Calculated properties

HgNaRbF₆ (space group P312, #149) was studied in HISS+SOC, where its unit cell volume equals 175.7 Å³ and its number of formula units Z equals 1.

Within r²SCAN+rVV10, Tc (space group P3̄m1, #164) is found to have a volume of the unit cell of 70.75 Å³ and a number of atoms in the cell of 5.

GaFe₂ThC (space group Cmcm, #63) was studied in r²SCAN, where its volume of the unit cell equals 309.6 Å³, its number of atoms in the cell equals 20 and its volume per atom equals 15.48 Å³.

TiMg₂O₄ (space group Imma, #74) was studied in SevenNet-l3i5 (machine-learned potential), where its conventional cell volume (Z = 8) equals 619.8 Å³.

Within r²SCAN, Nb₃Mg₂BiPb₄O₂₀ (space group Amm2, #38) is found to have a unit cell volume (Z = 2) of 766.2 Å³.

Within r²SCAN, Al₃Fe₄Ge (space group P4/mmm, #123) is found to have a cell volume V of 92.26 Å³, a number of formula units Z of 1 and a volume per atom of 11.53 Å³.

Within r²SCAN, LaCuS2 (space group P3m1) is found to have a unit cell volume (Z = 1) of 91.02 Å³.

Within r²SCAN, Ti₃N₂ (space group R3̄c, #167) is found to have a cell volume V (hexagonal axes) of 333.6 Å³ and a number of atoms in the cell of 30.

Within r²SCAN+rVV10, Rb₂PtC₄N₄ (space group P2₁/c, #14) is found to have a cell volume (22 atoms) of 436.3 Å³.

Al₈Cu₂PtIr (space group P422, #89) was studied in PET-MAD-S 1.6 (machine-learned potential), where its conventional cell volume equals 183.0 Å³, its number of formula units Z equals 1 and its volume per atom equals 15.25 Å³.

Within HSE12s, CoFeBaP₂ (space group I4̄m2, #119) is found to have a unit cell volume (10 atoms) of 171.7 Å³.

Within r²SCAN, HfNa₂TeO₆ (space group P3̄1c, #163) is found to have a unit cell volume of 267.8 Å³ and a number of formula units Z of 2.

Ag₅CuPt₂La₄ (space group Fmm2, #42) was studied in HISS, where its volume of the unit cell equals 1164 Å³ and its number of atoms in the cell equals 48.

Within GGA-PBEsol, SnAl₂BaO₆ (space group R3̄, #148) is found to have a cell volume V (hexagonal axes) of 425.0 Å³ and a number of atoms in the cell of 30.

Within r²SCAN+D4, Ge2Te (space group Cmcm) is found to have a conventional cell volume of 336.2 Å³, a number of atoms in the cell of 12 and a volume per atom of 28.02 Å³.

GaAl₃In₄P₄As₄ (space group P1, #1) was studied in GGA-PBEsol, where its unit cell volume equals 384.0 Å³ and its number of formula units Z equals 1.

Ba₃As₂P (space group P6̄2m, #189) was studied in r²SCAN+rVV10, where its cell volume (12 atoms) equals 416.9 Å³.

Within HSE, AuAgPd₂ (space group P2/m, #10) is found to have a unit cell volume (4 atoms) of 64.72 Å³ and a volume per atom of 16.18 Å³.

NbLi₃Se₄ (space group P4̄3m, #215) was studied in GGA-PBE, where its unit cell volume (Z = 1) equals 250.6 Å³.

Cl (space group C2/m, #12) was studied in rev-vdW-DF2, where its cell volume V equals 215.7 Å³ and its number of atoms in the cell equals 8.

Fe2GaO2(BO3) (space group Pbam) was studied in r²SCAN+U, where its volume of the unit cell (36 atoms) equals 355.0 Å³.

TaW4Ti3 (space group Cmmm) was studied in EAM (force field), where its volume of the unit cell (16 atoms) equals 268.2 Å³ and its volume per atom equals 16.76 Å³.

Within SevenNet-0 (machine-learned potential), Cu₂CaSiS₄ (space group I4̄2m, #121) is found to have a unit cell volume of 316.2 Å³ and a number of atoms in the cell of 16.

Within GGA-PBEsol, Sr2IrO4 (space group P2/m) is found to have a cell volume V (7 atoms) of 115.5 Å³.